monoclinic C3 N2 Ti6 (No. 12)
functional: PBEsol
unit cell volume: 232.2 Å³
number of atoms in the cell: 22